{"formula": "WMo3Se8", "sg": "P-6m2", "case": "neutral Se vacancy", "xc": "HSE06+D3", "change in total supercell magnetisation on introducing a vacancy [μ_B]": 0.00}
{"formula": "Sc2Ir5AlB2", "sg": "No. 127", "case": "compare: mixture", "xc": "LDA against the same mixture relaxed again", "LDA energy relative to the mixture of competing phases [meV/atom]": -84}